Calculated properties

chalcopyrite CdSiAs₂ was studied in vdW-DF3-opt2, where its conventional cell volume equals 386.1 Å³, its number of formula units Z equals 4 and its volume per atom equals 24.13 Å³. Cr₃GaC₂ (P6₃/mmc, hexagonal) was studied in DFT-r2SCAN, where its unit cell volume (Z = 2) equals 130.7 Å³ and its volume per atom equals 10.89 Å³. Within r2SCAN-L, PtTl (P6/mmm, hexagonal) is found to have a conventional cell volume of 135.4 Å³ and a number of formula units Z of 3. Nb₅Mo₃ (R32, rhombohedral) was studied in PET-OMat-S (machine-learned potential), where its volume of the unit cell (hexagonal axes, 24 atoms) equals 424.4 Å³. InAlAsSb (R3m) was studied in revPBE, where its unit cell volume (hexagonal axes) equals 363.2 Å³, its number of formula units Z equals 3 and its volume per atom equals 30.27 Å³. Rh₂Co₃Ni (C2/m, monoclinic) was studied in DFT-HSE06, where its volume of the unit cell (12 atoms) equals 154.2 Å³ and its volume per atom equals 12.85 Å³. Within PET-OMat-S (machine-learned potential), Ga₂BP₃ (I-4m2, tetragonal) is found to have a unit cell volume of 209.8 Å³ and a number of formula units Z of 2. HfPt₂Te₆ (R-3, rhombohedral) was studied in rev-vdW-DF2, where its conventional cell volume (hexagonal axes, 27 atoms) equals 791.4 Å³. GaP was studied in DFT-r2SCAN, where its cell volume V equals 162.1 Å³, its number of atoms in the cell equals 8 and its volume per atom equals 20.26 Å³. Within DFT-HSE06, BaZn₂(AsO₄)₂ (P2₁/c, monoclinic) is found to have a conventional cell volume (Z = 4) of 843.4 Å³. Within PBE+D3, LiGaS2 (R3m) is found to have a unit cell volume (hexagonal axes) of 236.8 Å³, a number of atoms in the cell of 12 and a volume per atom of 19.73 Å³. Within AM05, La₂PdNiSb₂ (P-6m2, hexagonal) is found to have a unit cell volume (Z = 1) of 142.6 Å³. Mg(HSeO₃)₂ (P2₁/c, monoclinic) was studied in DFT-r2SCAN, where its cell volume V (22 atoms) equals 265.5 Å³ and its volume per atom equals 12.07 Å³. Within DFT-r2SCAN, TaVPt₂Al₂ (P-4m2, tetragonal) is found to have a volume of the unit cell (Z = 1) of 105.3 Å³ and a volume per atom of 17.56 Å³. Within WC, Re₃B (Cmcm, orthorhombic) is found to have a volume of the unit cell of 197.3 Å³, a number of atoms in the cell of 16 and a volume per atom of 12.33 Å³. Rb₂NaAlH₆ (Fm-3m, cubic) was studied in DFT-PBEsol, where its conventional cell volume equals 553.1 Å³ and its number of atoms in the cell equals 40. Within DFT (LDA), Ti3C2Ge (P63/mmc) is found to have a unit cell volume (12 atoms) of 140.4 Å³. KNaTa2O6 (R3) was studied in DFT-r2SCAN, where its volume of the conventional unit cell (hexagonal axes, 30 atoms) equals 375.0 Å³. Within SevenNet-0 (machine-learned potential), rock-salt CaSe (Fm-3m) is found to have a unit cell volume (Z = 4) of 212.1 Å³ and a volume per atom of 26.52 Å³. Ga₄NPAs₂ (Pm, monoclinic) was studied in DFT-r2SCAN, where its volume of the conventional unit cell (8 atoms) equals 151.0 Å³ and its volume per atom equals 18.87 Å³. Within DFT-PBEsol, MgYAu₂ (P6₃/mmc, hexagonal) is found to have a unit cell volume of 164.7 Å³, a number of formula units Z of 2 and a volume per atom of 20.59 Å³. Within DFT-r2SCAN, Ru6Si (P21/m) is found to have a cell volume V of 186.5 Å³, a number of formula units Z of 2 and a volume per atom of 13.32 Å³. Within DFT-PBEsol, MoPd₈ (I4/mmm, tetragonal) is found to have a cell volume (18 atoms) of 261.3 Å³. Within DFT-r2SCAN, Y6Ni9Zn14 (Fm-3m) is found to have a unit cell volume (Z = 4) of 1795 Å³ and a volume per atom of 15.47 Å³. Within PET-OMat-S (machine-learned potential), Cd₂SnPbPAs₃ (P1, triclinic) is found to have a unit-cell volume (Z = 1) of 236.0 Å³ and a volume per atom of 29.50 Å³. Y₃NiAl₅ (P-62m, hexagonal) was studied in DFT (LDA), where its unit cell volume equals 171.9 Å³ and its number of atoms in the cell equals 9. Cd₂SnO₄ (Pbam, orthorhombic) was studied in r2SCAN+D3(BJ)-ATM, where its unit cell volume equals 176.3 Å³, its number of formula units Z equals 2 and its volume per atom equals 12.59 Å³. Within DFT-r2SCAN, LN-type ZnTiO₃ is found to have a cell volume V (hexagonal axes) of 307.7 Å³ and a number of atoms in the cell of 30. ScTaO₄ (I-4m2, tetragonal) was studied in DFT-r2SCAN, where its unit-cell volume equals 158.9 Å³ and its number of formula units Z equals 2. Within DFT-PBEsol, CrCoSn₂ (P2/m, monoclinic) is found to have a unit cell volume (12 atoms) of 210.6 Å³ and a volume per atom of 17.55 Å³. Within r2SCAN+rVV10, CsScS2 (R3m) is found to have a cell volume V (hexagonal axes, Z = 3) of 306.7 Å³ and a volume per atom of 25.56 Å³. Within mBEEF, Ni₂CuAl (I4/mmm, tetragonal) is found to have a volume of the conventional unit cell (8 atoms) of 88.96 Å³ and a volume per atom of 11.12 Å³.